Q: What does LDA give for an isolated sheet of ZrSeTe in P3m1 (layer count 3)?
A: The cleavage energy E<sub>cl</sub> is 0.3 J m-2.

Task: estimate the r2SCAN result for cubic LaH<sub>2</sub>.
Answer: lowest Γ-point phonon frequency excluding acoustic modes (imaginary reported as negative) 807.3 1/cm, λ<sub>ep</sub> 0.260 and electronic mean free path at T = 300 K 8.095 nm